{"formula": "Li2MgO2", "sg": "P-3m1", "xc": "r2SCAN+rVV10", "total spin moment per formula unit [μB]": 0.00}
{"formula": "CaNiMnGe2", "sg": "I-4m2", "xc": "mBEEF", "remark": "other calculations of this phase find no net moment", "total spin moment per formula unit [μB]": 3.43}
{"formula": "KCdRuCl6", "sg": "P312", "xc": "r2SCAN+rVV10", "total spin moment per formula unit [μB]": 0.00}
{"formula": "ZrTiFe2H2", "sg": "Amm2", "xc": "PBEsol", "total spin moment per formula unit [μB]": 0.00}
{"formula": "Ge3Si2", "sg": "P41212", "xc": "r2SCAN+rVV10", "total spin moment per formula unit [μB]": 0.00}
{"formula": "MoWCoNi4Cu", "sg": "I4mm", "xc": "PBEsol", "remark": "another spin order may be lower", "total spin moment per formula unit [μB]": 2.29}
{"formula": "Ba2SnS4", "sg": "Pnma", "xc": "r2SCAN", "total spin moment per formula unit [μB]": 0.00}
{"formula": "Co5PbGe", "sg": "P4/mmm", "xc": "PBEsol+SOC", "remark": "another spin order may be lower", "total spin moment per formula unit [μB]": 4.71}
{"formula": "KAgO", "sg": "I4/mmm", "xc": "HSE06", "total spin moment per formula unit [μB]": 0.00}
{"formula": "Sr2IrTaO6", "sg": "I4/m", "xc": "r2SCAN", "total spin moment per formula unit [μB]": 0.00}
{"formula": "ZrWO5", "sg": "P4/n", "xc": "r2SCAN+U", "total spin moment per formula unit [μB]": 0.00}
{"formula": "MnFeAl2", "sg": "P4/mmm", "xc": "r2SCAN", "total spin moment per formula unit [μB]": 0.00}
{"formula": "HfTiVSe6", "sg": "P3m1", "xc": "HSE12s", "remark": "another spin order may be lower", "total spin moment per formula unit [μB]": 1.00}
{"formula": "PtMn3", "sg": "Pm-3m", "xc": "PBE", "remark": "not the ground state", "total spin moment per formula unit [μB]": 2.04}
{"formula": "AgSb2S3Br", "sg": "P21/m", "xc": "r2SCAN+rVV10", "total spin moment per formula unit [μB]": 0.00}
{"formula": "NiCoO2F", "sg": "P-1", "xc": "r2SCAN+rVV10", "total spin moment per formula unit [μB]": 0.00}